First-principles data

EAM (force field) gives Ti3MoCuNi (space group I4/mmm) (+1% biaxial strain in the (110) plane) a lowest zone-centre optic mode frequency (negative when imaginary) of 76.31 cm-1.

r²SCAN+rVV10 gives Br5 Ga2 Sc1 (space group C2/c) a Sc–Br nearest-neighbor distance of 2.59 Å and a Ga–Br nearest-neighbor distance of 2.80 Å.

r²SCAN+U predicts that CuTa₂O₆ (copper(II) tantalate) (space group Immm) has an antiferromagnetic ordering temperature of 11 K, a mean-field estimate of the ordering temperature of 17 K, a paramagnetic Curie–Weiss temperature of -25 K, a width of the magnon spectrum of 14 meV and a speed of the fastest magnons of 5.8 km s⁻¹.

r²SCAN+rVV10 gives Rb2 Se2 Si1 Te1 (space group C2/m) an energy separation ΔE to the next valence band of 0.19 eV.

r²SCAN+rVV10 gives MgCdZn2S4 (space group I-42m) a bulk elastic modulus of 71 GPa.

r²SCAN+rVV10 predicts that a thallium (0001)/rhombohedral molybdenum disulfide (0001) junction (remark: this method failed a lab check: work of separation) has a work per unit area to separate the interface into two free surfaces of 0.52 J m⁻².

the study of a defect in HSE06 (with r²SCAN's lattice and size correction) predicts that Sb substituting for Sn in Ba4 O10 Sn3 (space group Cmce) has an E_C − E_D (HSE06) of 1.09 eV, a HSE06 defect acceptor level above the VBM of 3.64 eV and a min(E_T − E_V, E_C − E_T) for the deepest defect level in HSE06 of 1.09 eV.

r2SCAN gives B2 Ge1 Nb4 P1 (space group P6̄m2) an EFG asymmetry parameter η at the P site of 0.00.

r²SCAN with HSE06 band edges predicts that Se on Zn's site in Zn8Se7S (space group F-43m) (site 16e at 0.62 0.62 0.62) (remark: further charges may be stable) has a charge-state transition level (2+/+) referenced to the VBM of 0.08 eV, a charge-state transition level (2+/+) under the CBM of 2.39 eV, a charge-state transition level (+/0) referenced to the VBM of 0.47 eV, a donor ionization energy (+/0) of 2.00 eV, a charge-state transition level (0/2-) referenced to the VBM of 1.84 eV and a charge-state transition level (0/2-) under the CBM of 0.63 eV.

r2SCAN gives Pt2 Si1 Sn1 Ti2 (space group Pm) a Sn 5p orbital occupancy per atom of 3.1, a VBM-referenced center of mass of the occupied Sn 5p partial DOS of -2.90 eV, a Si 3p orbital occupancy per atom of 3.1 and a VBM-referenced center of mass of the occupied Si 3p partial DOS of -3.07 eV.

r²SCAN+SOC gives hcp Y (space group P63/mmc) a density of states within about 0.4 eV of the Fermi energy of 1.641 states/eV per atom.

r²SCAN+rVV10 gives an aluminum phosphide (110)/zinc tin phosphide (110) junction a reversible work per unit area to separate the interface into two free surfaces of 2.06 J m⁻², a smallest atom-to-atom distance between the two slabs of 2.36 Å and a dipole at the interface of -0.02 eV.

r2SCAN gives F6 Na2 Os1 (space group P3̄1m) an Os 5d orbital occupancy per atom of 5.4, a VBM-referenced center of mass of the occupied Os 5d partial DOS of -4.06 eV, a F 2p orbital occupancy per atom of 5.6 and a VBM-referenced center of mass of the occupied F 2p partial DOS of -5.72 eV.

r²SCAN + spin-orbit coupling gives holes in F6 Ge2 Sn1 (space group C2/c) a (S²σ/τ)_max at T = 300 K of 13 ×10¹⁰ W/(m K² s), a (S²σ/τ)_max at T = 600 K of 22 ×10¹⁰ W/(m K² s) and a (S²σ/τ)_max at T = 900 K of 25 ×10¹⁰ W/(m K² s).

r²SCAN+U predicts that the (10-11) surface of SrNi2F6 (space group P-31m) (ending in F over F and Ni) has an occupied surface-state energy relative to the VBM of 0.36 eV, an unoccupied surface-state position below the conduction band edge of 0.42 eV and a half the trace of the surface stress tensor (tensile positive) of 0.7 N/m.

r2SCAN gives CuMg(SeO4)2 (space group P21/c) (at 600 K) a median mean free path Λ of thermal energy carriers of 13 nm, a median velocity of the phonons responsible for heat conduction of 2.6 km s⁻¹ and a median relaxation time τ of the heat carriers of 4.9 ps.

r²SCAN with HSE06 band edges gives Au substituting for Ga in beta-gallium(III) oxide (atomic position 4i: 0.34, 0, 0.19) an emission FWHM at 300 K for hole capture in charge state 0 of 0.59 eV.

PBEsol predicts that Ag1 Cu1 In3 La1 (space group P6̄m2) has a resistivity–mean free path product in the basal plane of 16.64 10⁻¹⁶ Ω m², an out-of-plane (c-axis) ρλ product of 19.75 10⁻¹⁶ Ω m², an isotropic Poisson ratio (VRH) of 0.298, a longitudinal sound speed in the polycrystalline material of 3.900 km s⁻¹, a polycrystalline shear wave velocity of 2.092 km s⁻¹ and a Debye temperature from elastic wave velocities of 248.3 K.

r2SCAN predicts that Co2 Ru1 Sc3 (space group P4/mmm) has a volume of 15.8 Å^3/atom.

PBEsol gives C1 Ge3 Si2 (space group I4̄m2) a lowest zone-centre optic mode frequency (negative when imaginary) of 86.89 cm-1.

r2SCAN gives a neutral Se monovacancy (site 6 of 6) in a sheet of Hf3 S2 Se6 Zr1 (simulation box of 36 atoms) a work function Φ of 4.80 eV.

r²SCAN+rVV10 predicts that C₇H₁₂ClNO₆ (space group P1̄) has a zz component of the N electric-field-gradient tensor in its principal axis system of 2.70 ×10²¹ V/m², an EFG asymmetry parameter η at the N site of 0.28, an abs(C_Q) for N of 1.34 MHz, a highest pure quadrupole resonance frequency of nitrogen of 1.09 MHz, a zz component of the Cl electric-field-gradient tensor in its principal axis system of -4.43 ×10²¹ V/m² and an EFG asymmetry parameter η at the Cl site of 0.60.

HSE06 predicts that Fd-3m Si(110) on I-42d CuGaSe2(110) (remark: this method missed its lab check) has an E_c(Si) - E_c(CuGaSe₂) of -0.01 eV.

r²SCAN + spin-orbit coupling gives hexagonal copper monoselenide (remark: The undoped crystal's own electrons and holes change the coefficient by 10 μV/K or more up to 10²¹ per cm³ at 300 K, up to 10²¹ at 600 K and up to 10²¹ at 900 K, and the second set's often at heavier doping and lower temperature too. Those values hang on the overlap, and on giving electrons and holes the same relaxation time. r2SCAN can close a real gap) a thermoelectric power of the undoped crystal parallel to the a axis at 300 K of 8 uV/K, a thermoelectric power of the undoped crystal parallel to the a axis at 600 K of 16 uV/K, a thermoelectric power of the undoped crystal parallel to the a axis at 900 K of 24 uV/K, an undoped thermopower at 300 K with ∇T along c of 11 uV/K, an undoped thermopower at 600 K with ∇T along c of 22 uV/K and an undoped thermopower at 900 K with ∇T along c of 37 uV/K.

r2SCAN gives half-Heusler ScPtSb (space group F4̄3m) a crystallographic density D_x of 9.38 g/cm3, an energy relative to competing phases of -265 meV per atom and a cohesive energy of 5.39 eV per atom.

r2SCAN gives Cr₂S₃ (chromium sesquisulfide) (space group P3̄) a magnetic moment per atom of 0.30 Bohr magnetons per atom.

As measured, Co1 Ni1 (Fm-3m) has an ordered moment of 1.8 μB (for Co, neutron diffraction). SCAN predicts that Co1 Ni1 (space group P4/nmm) has a density of states within about 0.2 eV of the Fermi energy of 0.831 states/eV per atom, a mean carrier speed at the Fermi energy of 3.682 10⁵ m/s, a spin polarisation near the Fermi level of -69.55 % and a maximum local spin moment of 1.910 μB.

r²SCAN+rVV10 predicts that Hg1 Mg2 Se3 (space group Cc) has a bulk elastic modulus of 51 GPa.

TASK predicts that ErSeO3Cl (space group Pnma) has a maximum local spin moment of 2.878 μB.

HSE06 + spin-orbit coupling predicts that Ir3Ge7 (space group Im-3m) has a ratio of electrical conductivity to relaxation time at 300 K without doping of 32 ×10¹⁸ per Ω m s, a ratio of electrical conductivity to relaxation time at 600 K without doping of 33 ×10¹⁸ per Ω m s and a ratio of electrical conductivity to relaxation time at 900 K without doping of 35 ×10¹⁸ per Ω m s.

r²SCAN+rVV10 gives N1 Se1 Sn2 Sr6 (space group Fm3̄m) an average atomic basin volume of strontium from Bader analysis of 22.1 Å^3, an average atomic basin volume of tin from Bader analysis of 69.3 Å^3, an average atomic basin volume of nitrogen from Bader analysis of 20.3 Å^3 and an average atomic basin volume of selenium from Bader analysis of 36.1 Å^3.

HSE06 gives Ni3CuIn2 (space group P3m1) a density of states within about 0.2 eV of the Fermi energy of 0.513 states/eV per atom.